DFT results

r²SCAN gives the vanadium phosphide V₂P [Pnma] a cell volume V (Z = 4) of 150.5 Å³.
GGA-PBEsol gives Fe9Al3O2 [P-3m1] a volume of the conventional unit cell of 151.9 Å³, a number of formula units Z of 1 and a volume per atom of 10.85 Å³.
GGA-PBEsol predicts that the lutetium zinc germanide LuZnGe [P6₃/mmc] has a unit-cell volume of 109.5 Å³, a number of atoms in the cell of 6 and a volume per atom of 18.24 Å³.
r²SCAN gives the yttrium silver sulfide YAgS₂ [Fd3̄m] a cell volume (64 atoms) of 1386 Å³ and a volume per atom of 21.65 Å³.